Calculated properties

crystal & space group & system & method & remark & result \\
\hline
Tl₂SiS₃ & #2 & V_S, on the 2i (0.13, 0.51, 0.23) site & r²SCAN+rVV10 with HSE06 band edges & further charges may be stable & unpaired electrons (charge +2) 0.00; unpaired electrons (charge +1) 1; unpaired electrons (charge 0) 0.00; unpaired electrons (charge -2) 0.00 \\
intermetallic Ba₄RhAu & #12 & - & DFT (LDA) & - & calculated band gap 0.00 eV \\
KVO₂(IO₃)₂ & #14 & - & DFT-r2SCAN & - & electrons per atom (filled shells, O 2p) 4.9; band centre from the valence band top (filled shells, O 2p) -2.10 eV \\
intermetallic Hf₆PtIn₂ & #189 & - & DFT-r2SCAN & - & plasma frequency 3.80 eV; rms Fermi velocity 4.07 ×10⁵ m/s; resistivity times mean free path 14.5 ×10⁻¹⁶ Ω m²; lowest plasma frequency 1.72 eV; highest plasma frequency 6.12 eV; resistivity times mean free path along best axis 5.85 ×10⁻¹⁶ Ω m² \\
intermetallic Au₆ZnIn & #69 & - & DFT-r2SCAN & - & mean Bader basin volume (Au) 19.3 Å³; mean Bader basin volume (Zn) 12.0 Å³; mean Bader basin volume (In) 15.1 Å³ \\
In₃Ga₂PSb₄ & #160 & Te_Sb (site 2 of 4), 1/16 substitution & DFT-PBEsol & - & density of states within about 0.4 eV of the Fermi level 0.118 states/eV per atom \\
intermetallic RuAu₇ & #225 & - & PET-OMat-S (machine-learned potential) & - & longitudinal speed of sound in a polycrystal 3.162 km/s; transverse speed of sound in a polycrystal 1.084 km/s; elastic Debye temperature 141.6 K \\
barium titanium sulfide Ba₂TiS₄ & #14 & - & r²SCAN+rVV10 & - & bulk modulus 39 GPa \\
C₃H₃BrN₂O₃ & #11 & under an applied pressure of 4 GPa & HSE06+D3 & - & calculated band gap 3.92 eV \\
intermetallic Y₃Zn₂Ga & #123 & Oᵢ[0], vs. pure elements, 24 atoms/cell & OFR2 & doubtful: it includes the strain energy of another functional's geometry & formation energy -4.53 eV \\
Sr₄As₂O & #139 & - & r²SCAN+rVV10 & - & shear modulus 37 GPa; Young's modulus 90 GPa \\
C14H12CdO8S & P2/c & - & r²SCAN+rVV10 & - & mean Bader charge (Cd) 1.40 e; mean Bader charge (H) 0.29 e; mean Bader charge (C) 0.20 e; mean Bader charge (O) -1.29 e; mean Bader charge (S) 2.66 e \\
Cu[B(OH)₄]Cl & #85 & - & r²SCAN and HSE06 & - & highest polar longitudinal frequency 3584 cm-1 \\
K₂NaAsO₄ & #11 & - & r²SCAN shifted to the HSE06 gap & - & refractive index at 589 nm (along b) 1.59; refractive index at 589 nm (at 27° from a) 1.60; refractive index at 589 nm (at 24° from c) 1.61 \\
KPuO₂(CO₃) & #194 & - & r²SCAN shifted to the HSE06 gap & - & refractive index at long wavelengths 1.71; electronic permittivity 2.93; refractive index at 589 nm 1.73; birefringence at long wavelengths 0.178; birefringence at 589 nm 0.185; Abbe number 65 \\
non-crystalline HfO₂ & - & Tl_Hf & DFT-HSE06 & this method missed its lab check; a learned potential made the glass; only 2 of 6 sites gave a value & standard deviation over sites of the vertical level above valence band (charge -1 to 0) 0.19 eV \\